Computed values

Q: What does PBEsol give for sodium diselenide (P-1) (remark: without LO-TO splitting)?
A: The highest zone-center phonon is 218 cm-1.

Q: What does r2SCAN give for B5BaKO9 (P21/c) (remark: without LO-TO splitting)?
A: The highest zone-center phonon is 1490 cm-1.